C10H15ClCuN2O2S in P-1 was studied in r2SCAN+rVV10, where its energy above the convex hull equals 196 meV/atom, its cohesive energy equals 4.49 eV atom⁻¹ and its density equals 1.79 g/cm³.